Simulation summary

DFT (LDA) gives the (001) surface of SnGe2 [I41/amd] (9.0 Å film, hydrogen-capped) a surface ionization potential (IP) of 4.73 eV.
DFT-HSE06 predicts that the (10-12) surface of ScTiSbO6 [P-31c] (ending in 2 O over 2 O and TiSb, from the bulk band edges) has a surface ionization potential (IP) of 8.52 eV.